LiMn$_{2}$Ge$_{3}$O$_{9}$ [P$\bar{1}$, No. 2] | PBE+U | unit cell volume 381.9 Å³ | number of atoms in the cell 30
Rb2AgRhH6 [P-3m1] | WC | unit cell volume 159.6 Å³ | number of formula units Z 1
LaRu$_{2}$Ge$_{2}$ [I4/mmm, No. 139] | r2SCAN | unit cell volume 188.2 Å³ | number of formula units Z 2
HfNbAg [P4/nmm, No. 129] | r2SCAN | unit cell volume 112.7 Å³ | number of formula units Z 2